DFT results

1. SrHfO3 (R3m): DFT-LDA unit cell volume (hexagonal axes, Z = 3) 202.7 Å³
2. AlBeMgB13 (C2/m): r2SCAN meta-GGA cell volume 510.7 Å³, number of formula units Z 4, volume per atom 7.980 Å³